We ran DFT (r2SCAN) on tetragonal Ta2ZnZr (P4mm, tetragonal) and found that its volume of the unit cell is 437.0 Å³ and its number of atoms in the cell is 24. We ran r²SCAN+U on tetragonal CoNiO6Sr2 (I4/mmm, tetragonal) and found that its volume of the unit cell (Z = 2) is 224.0 Å³. When Cs2SrS2O8 (R-3m) is calculated with DFT (LDA), the volume of the unit cell (hexagonal axes, 39 atoms) is 588.5 Å³. When wurtz-stannite Ag2CdS4Si is calculated with DFT (r2SCAN), the volume of the unit cell (16 atoms) is 356.0 Å³ and the volume per atom is 22.25 Å³. We ran DFT (r2SCAN) on rhombohedral Be17Zr2 (R-3m, rhombohedral) and found that its volume of the unit cell (hexagonal axes, Z = 3) is 536.4 Å³. We ran DFT-PBE on orthorhombic Ba2Ge4MgNi4 (Cmcm, orthorhombic) and found that its volume of the unit cell is 846.6 Å³, its number of atoms in the cell is 44 and its volume per atom is 19.24 Å³. We ran r²SCAN+rVV10 on monoclinic Gd2O5Ru (C2/m, monoclinic) and found that its volume of the unit cell (32 atoms) is 433.3 Å³ and its volume per atom is 13.54 Å³. When tetragonal Mg2PdSi2 (I4_1/amd, tetragonal) is calculated with DFT-PBEsol, the volume of the unit cell (Z = 4) is 336.6 Å³ and the volume per atom is 16.83 Å³. When trigonal Cu2MgO4Zn (P3m1, trigonal) is calculated with SevenNet-0 (machine-learned potential), the volume of the unit cell (8 atoms) is 95.72 Å³. We ran r²SCAN+rVV10 on trigonal AlGe2Ni2 (P3m1, trigonal) and found that its volume of the unit cell is 68.25 Å³, its number of atoms in the cell is 5 and its volume per atom is 13.65 Å³. When monoclinic CoCu (C2, monoclinic) is calculated with DFT-PBEsol, the volume of the unit cell is 174.0 Å³ and the number of atoms in the cell is 16. When ScCu4Hg (F-43m) is calculated with DFT (r2SCAN), the volume of the unit cell (Z = 4) is 341.0 Å³. We ran DFT-PBE on LaOBr (P4/nmm) and found that its volume of the unit cell is 148.0 Å³ and its number of formula units Z is 2. When Heusler Co2FeGa is calculated with DFT-PBEsol, the volume of the unit cell is 178.8 Å³ and the number of formula units Z is 4. When rhombohedral Ca3MoP3 (R-3, rhombohedral) is calculated with DFT (r2SCAN), the volume of the unit cell (hexagonal axes) is 1070 Å³ and the number of formula units Z is 6. When tetragonal AsMnV (P4/nmm, tetragonal) is calculated with PET-OMat-S (machine-learned potential), the volume of the unit cell (Z = 2) is 85.03 Å³. We ran DFT (r2SCAN) on ThCr2Si2-type Co2NpSi2 and found that its volume of the unit cell (Z = 2) is 147.3 Å³. When tetragonal AlHfSc2 (P4/mmm, tetragonal) is calculated with DFT-PBEsol, the volume of the unit cell (4 atoms) is 82.76 Å³ and the volume per atom is 20.69 Å³. When Th2SnC2 (C2/c) is calculated with DFT (r2SCAN), the volume of the unit cell is 442.6 Å³, the number of formula units Z is 4 and the volume per atom is 22.13 Å³. We ran DFT-PBE on rhombohedral Al7Te10 (R32, rhombohedral) and found that its volume of the unit cell (hexagonal axes, 102 atoms) is 3464 Å³ and its volume per atom is 33.96 Å³. We ran DFT (r2SCAN) on cubic Cu2HfIn (Fm-3m, cubic) and found that its volume of the unit cell (16 atoms) is 256.0 Å³. When Heusler Au2HfIn is calculated with DFT (r2SCAN), the volume of the unit cell (16 atoms) is 304.5 Å³ and the volume per atom is 19.03 Å³. When SrGaSiH (P3m1) is calculated with r²SCANh, the volume of the unit cell is 74.76 Å³ and the number of atoms in the cell is 4. We ran DFT (LDA) on trigonal PRb2SbSn2 (P3m1, trigonal) and found that its volume of the unit cell is 196.9 Å³ and its number of formula units Z is 1. We ran DFT-PBE on cubic CaF2 (calcium fluoride) (Fm-3m, cubic) and found that its volume of the unit cell (Z = 4) is 167.7 Å³. When Na2CoGa2O6 (C2/m) is calculated with r²SCAN+U, the volume of the unit cell (Z = 2) is 237.6 Å³. When hexagonal Al3C3Ti (P6_3/mmc, hexagonal) is calculated with DFT (r2SCAN), the volume of the unit cell is 152.6 Å³ and the number of atoms in the cell is 14. We ran DFT (r2SCAN) on orthorhombic B2Be2V2Zr (Cmmm, orthorhombic) and found that its volume of the unit cell (14 atoms) is 151.1 Å³. When tetragonal FeNdSi (P4/nmm, tetragonal) is calculated with r²SCAN+rVV10, the volume of the unit cell (Z = 2) is 116.5 Å³ and the volume per atom is 19.42 Å³. We ran vdW-DF2 on rhombohedral BiCdGaSe (R3m, rhombohedral) and found that its volume of the unit cell (hexagonal axes, Z = 3) is 417.0 Å³. We ran DFT (r2SCAN) on monoclinic F6KPuRb2 (C2/m, monoclinic) and found that its volume of the unit cell is 418.2 Å³ and its number of formula units Z is 2. When orthorhombic Mg2Mn2Se3Te (Fmm2, orthorhombic) is calculated with DFT-PBEsol (remark: not the ground state), the volume of the unit cell is 856.5 Å³ and the number of formula units Z is 4.